Computed values

We ran r2SCAN on the double perovskite Ba2InO6Ta (110) surface and found that its surface energy is 1.4 J/m2. We ran r2SCAN on the orthorhombic IrNbNi2 (001) surface in Cmcm (spin-paired calculation) and found that its surface energy is 2.4 J/m2. When the cubic CsPd4Sb12 (310) surface in Im-3 is calculated with r2SCAN, the surface energy is 0.5 J/m2. When the trigonal Co3Ni2Pd (11-20) surface in P3m1 (film 7.6 angstroms in thickness) is calculated with HSE06 (remark: doubtful: it includes the strain energy of another functional's geometry), the surface energy is 1.2 J/m2. When the (110) surface of FeTe2 in Pa-3 is calculated with r2SCAN, the surface energy is 0.4 J/m2. When the monoclinic Ag8Au3 (100) surface in C2/m (film 8.7 angstroms in thickness) is calculated with PBEsol, the surface energy is 1.2 J/m2. We ran PBEsol on the (010) surface of Pb3Sn2S2Te3 in Cm (4.4 Å film) and found that its surface energy is 0.2 J/m2. When the tetragonal Hf5Si4 (100) surface in P4_12_12 is calculated with r2SCAN, the surface energy is 2.1 J/m2. We ran r2SCAN on the L12 Mn3Rh (111) surface in Pm-3m (outermost layer Mn3Rh, subsurface Mn3Rh) and found that its surface energy is 1.8 J/m2. We ran r²SCAN+rVV10 on the (102) surface of CsZn4As3 in P4/mmm and found that its surface energy is 0.5 J/m2. When the orthorhombic CdPtRb2 (311) surface in Cmcm is calculated with r2SCAN, the surface energy is 0.3 J/m2. When the orthorhombic S3Y2 (101) surface in Pnma (outermost layer S, subsurface S and YS) is calculated with r2SCAN, the surface energy is 0.8 J/m2.